Simulation summary

MoCr2 (space group Fd-3m) by r2SCAN -> formation energy per atom 0.3 eV/atom
Na2Ta4O11 (space group R-3c), point defect Vac_O, site (0.03, 0.28, 0.53), multiplicity 36, Wyckoff letter f by r2SCAN with HSE06 band edges (remark: further charges may be stable) -> (+2/+1) level relative to the valence band maximum 4.12 eV, (+2/+1) level's depth below the conduction band minimum 0.89 eV, (+1/0) level relative to the valence band maximum 4.38 eV, donor ionization energy (+1/0) 0.64 eV